Crystal	Space group	Functional	Interband contribution to ε$_{2}$ at 0.5 eV	Interband contribution to ε$_{2}$ at 0.75 eV	Interband contribution to ε$_{2}$ at 1 eV	Interband contribution to ε$_{2}$ at 1.25 eV	Interband contribution to ε$_{2}$ at 1.5 eV	Interband contribution to ε$_{2}$ at 2 eV
Y$_{3}$Zn$_{3}$Si$_{2}$	Cmcm	r2SCAN	57	30	19	21	21	18